compound  symmetry  theory  remark  result
Ir2MnTa  P4/mmm  r2SCAN meta-GGA  -  density 17.40 g/cm³; energy above competing phases -10 meV/atom; cohesive energy 6.93 eV/atom; states at Fermi level 0.53 per eV per atom
Sn4InMg5  P4/mmm  r2SCAN meta-GGA  elastically unstable  density 5.01 g/cm³